First-principles data

Within PBEsol, Sr2HfTiO6 in Pmm2 is found to have a conventional cell volume of 129.4 Å³, a number of formula units Z of 1 and a volume per atom of 12.94 Å³.
VNbC in P4/nmm was studied in MACE-MPA-0 (machine-learned potential), where its conventional cell volume equals 73.88 Å³ and its number of formula units Z equals 2.